Simulation summary

1. rhombohedral Ac2SiI2 (space group R-3m): r2SCAN+rVV10 average on-site force constant of Ac 92 N/m, average on-site force constant of Si 83 N/m, average on-site force constant of I 41 N/m
2. orthorhombic SrY2S4 (space group Pnma): r2SCAN average on-site force constant of Sr 64 N/m, average on-site force constant of Y 138 N/m, average on-site force constant of S 101 N/m
3. tetragonal CoMnAlO4 (space group P4122): r2SCAN+U average on-site force constant of Co 195 N/m, average on-site force constant of Mn 335 N/m, average on-site force constant of Al 303 N/m, average on-site force constant of O 234 N/m
4. Tl2PbHfS4 (space group C2/c): r2SCAN+rVV10 average on-site force constant of Tl 29 N/m, average on-site force constant of Pb 61 N/m, average on-site force constant of Hf 155 N/m, average on-site force constant of S 92 N/m
5. rhombohedral RbCd(NO2)3 (space group R3): r2SCAN average on-site force constant of Rb 26 N/m, average on-site force constant of Cd 111 N/m, average on-site force constant of N 653 N/m, average on-site force constant of O 360 N/m
6. Ti2AlN (space group P63/mmc): r2SCAN average on-site force constant of Ti 250 N/m, average on-site force constant of Al 110 N/m, average on-site force constant of N 262 N/m
7. V3Te2 (space group I4/mmm): r2SCAN+rVV10 average on-site force constant of V 120 N/m, average on-site force constant of Te 110 N/m
8. monoclinic RbSH (space group P21/m): r2SCAN+rVV10 average on-site force constant of Rb 30 N/m, average on-site force constant of H 139 N/m, average on-site force constant of S 161 N/m
9. LuOBr (space group P4/nmm): r2SCAN+rVV10 average on-site force constant of Lu 231 N/m, average on-site force constant of O 230 N/m, average on-site force constant of Br 53 N/m
10. SrTeS3 (space group Pna21): r2SCAN+rVV10 average on-site force constant of Sr 59 N/m, average on-site force constant of Te 206 N/m, average on-site force constant of S 94 N/m
11. In3Te2Se (space group I4/mmm): r2SCAN+rVV10 average on-site force constant of In 51 N/m, average on-site force constant of Te 66 N/m, average on-site force constant of Se 41 N/m
12. orthorhombic Co5Ga3 (space group Cmmm): r2SCAN average on-site force constant of Co 148 N/m, average on-site force constant of Ga 162 N/m
13. cubic pyrochlore Y2Ge2O7: r2SCAN average on-site force constant of Y 251 N/m, average on-site force constant of Ge 393 N/m, average on-site force constant of O 237 N/m
14. monoclinic Li5NbO5 (space group C2/c): r2SCAN average on-site force constant of Li 71 N/m, average on-site force constant of Nb 659 N/m, average on-site force constant of O 207 N/m
15. monoclinic Au2TeS (space group Cm): r2SCAN+rVV10 average on-site force constant of Au 138 N/m, average on-site force constant of Te 151 N/m, average on-site force constant of S 141 N/m
16. ZnSnAs2 (space group P-4m2): r2SCAN+rVV10 average on-site force constant of Zn 106 N/m, average on-site force constant of Sn 169 N/m, average on-site force constant of As 157 N/m